At the PET-OMat-S (machine-learned potential) level, ThMg2 [Fd-3m] shows a unit cell volume of 625.5 Å³ and a number of atoms in the cell of 24.
At the MACE-MPA-0 (machine-learned potential) level, trigonal Hf3ZrN2Te2 [P3m1] shows a unit cell volume of 139.2 Å³ and a number of formula units Z of 1.